At the r²SCAN+U level, rhombohedral Y2MnSnO6 [R3] (T/K = 300) shows a third-order force as a percentage of the second-order force for classical thermal displacements of 16, a 100 × τ_4ph⁻¹/τ_total⁻¹ for heat-carrying modes of 4 and a tunnelling contribution as a percentage of thermal conductivity of 4. At the DFT (r2SCAN) level, monoclinic La2Ru2B2C [C2/m] shows a K0 of 112 GPa.